We ran r2SCAN on Re3Pt4 (space group No. 176) and found that its calculated bandgap energy is 0.0 eV.